DFT results

| Compound | Symmetry | Functional | Polycrystalline longitudinal sound velocity [km s⁻¹] | Transverse elastic wave velocity v_t of the polycrystalline material [km s⁻¹] | Debye temperature θ_D calculated from elastic constants [K] |
|---|---|---|---|---|---|
| hexagonal RbKTe2 | P63/mmc, No. 194 | r2SCAN+rVV10, from the elastic constants | 2.52 | 1.37 | 128 |
| CoFeO2(OH)2 | P21/c | r2SCAN+U, from the elastic constants | 8.25 | 4.82 | 809 |